| Compound | Symmetry | Functional | Remark | Energy of formation [eV per atom] |
|---|---|---|---|---|
| Y3IrO6 | R-3 | r²SCAN | - | -3.0 |
| Ba2TiS2Te2 | I4/mmm | r²SCAN-L | doubtful: it includes the strain energy of another functional's geometry | -1.8 |